Simulation summary

formula & space group & method & result \\
\hline
AgBaAs & P6$_{3}$/mmc & r2SCAN+rVV10 & rms displacement along one axis at 0 K (Ba) 0.040 Å; rms displacement along one axis at 0 K (Ag) 0.044 Å; rms displacement along one axis at 0 K (As) 0.045 Å \\
thiospinel Zr$_{2}$CuS$_{4}$ & - & DFT-r2SCAN & rms displacement along one axis at 0 K (Cu) 0.048 Å; rms displacement along one axis at 0 K (Zr) 0.040 Å; rms displacement along one axis at 0 K (S) 0.049 Å \\
Al$_{5}$P$_{3}$S$_{3}$ & Pmm2 & DFT-r2SCAN & rms displacement along one axis at 0 K (Al) 0.052 Å; rms displacement along one axis at 0 K (P) 0.048 Å; rms displacement along one axis at 0 K (S) 0.054 Å \\
Mg$_{2}$SeBr$_{2}$ & R$\bar{3}$m & r2SCAN+rVV10 & rms displacement along one axis at 0 K (Mg) 0.061 Å; rms displacement along one axis at 0 K (Se) 0.043 Å; rms displacement along one axis at 0 K (Br) 0.047 Å \\
Cr$_{2}$CoSe$_{3}$S & Cm & DFT-r2SCAN & rms displacement along one axis at 0 K (Co) 0.049 Å; rms displacement along one axis at 0 K (Cr) 0.042 Å; rms displacement along one axis at 0 K (Se) 0.039 Å; rms displacement along one axis at 0 K (S) 0.048 Å \\
IrK$_{2}$F$_{6}$ & P$\bar{3}$m1 & DFT-r2SCAN & rms displacement along one axis at 0 K (K) 0.065 Å; rms displacement along one axis at 0 K (Ir) 0.035 Å; rms displacement along one axis at 0 K (F) 0.072 Å \\
crednerite MnCuO$_{2}$ & - & r2SCAN+U & rms displacement along one axis at 0 K (Cu) 0.050 Å; rms displacement along one axis at 0 K (Mn) 0.039 Å; rms displacement along one axis at 0 K (O) 0.054 Å \\
spinel Cr$_{2}$CoO$_{4}$ & - & r2SCAN+U & rms displacement along one axis at 0 K (Co) 0.039 Å; rms displacement along one axis at 0 K (Cr) 0.035 Å; rms displacement along one axis at 0 K (O) 0.050 Å \\
MgB12C2 & Imma & DFT-r2SCAN & rms displacement along one axis at 0 K (Mg) 0.058 Å; rms displacement along one axis at 0 K (B) 0.048 Å; rms displacement along one axis at 0 K (C) 0.046 Å \\
SnCl2·2H2O & P21/c & r2SCAN+rVV10 & rms displacement along one axis at 0 K (Sn) 0.049 Å; rms displacement along one axis at 0 K (O) 0.074 Å; rms displacement along one axis at 0 K (H) 0.142 Å; rms displacement along one axis at 0 K (Cl) 0.066 Å \\
NaNi(SO$_{4}$)F·2H$_{2}$O & P2$_{1}$/m & r2SCAN+U & rms displacement along one axis at 0 K (Na) 0.074 Å; rms displacement along one axis at 0 K (Ni) 0.043 Å; rms displacement along one axis at 0 K (H) 0.139 Å; rms displacement along one axis at 0 K (S) 0.044 Å; rms displacement along one axis at 0 K (O) 0.066 Å; rms displacement along one axis at 0 K (F) 0.063 Å \\
InNi$_{2}$La & Pmma & DFT-r2SCAN & rms displacement along one axis at 0 K (La) 0.038 Å; rms displacement along one axis at 0 K (Ni) 0.047 Å; rms displacement along one axis at 0 K (In) 0.040 Å \\
Ti$_{4}$NiS$_{8}$ & C2/m & DFT-r2SCAN & rms displacement along one axis at 0 K (Ni) 0.048 Å; rms displacement along one axis at 0 K (Ti) 0.047 Å; rms displacement along one axis at 0 K (S) 0.048 Å \\
orthorhombic K$_{3}$SbS$_{4}$ & - & r2SCAN+rVV10 & rms displacement along one axis at 0 K (K) 0.070 Å; rms displacement along one axis at 0 K (Sb) 0.041 Å; rms displacement along one axis at 0 K (S) 0.062 Å \\